Simulation summary

Crystal & Symmetry & Method & Result \\
\hline
Re2PCl13 & P21/m & r2SCAN+rVV10 & cell volume (Z = 2) 821.4 Å³ \\
K2GaScO4 & P2/m & HSE06 & unit cell volume (8 atoms) 103.2 Å³ \\
AuAgRb$_2$H$_6$ & I4/mmm & PET-MAD-S 1.6 (machine-learned potential) & unit-cell volume (20 atoms) 311.4 Å³ \\
Sc$_3$Y & Pmmn & r2SCAN & conventional cell volume (Z = 2) 216.5 Å³; volume per atom 27.06 Å³ \\
NbIrCoAl & P4mm & PBEsol & unit cell volume (4 atoms) 54.02 Å³; volume per atom 13.51 Å³ \\
HfTiN2 & C2/m & PBEsol & cell volume V (24 atoms) 250.4 Å³; volume per atom 10.43 Å³ \\
Zn$_3$MgS$_2$Se$_2$ & Pm & PBEsol & volume of the unit cell 172.7 Å³; number of formula units Z 1 \\
VO(PO4) & P4/n & r2SCAN & unit cell volume 159.5 Å³; number of atoms in the cell 14 \\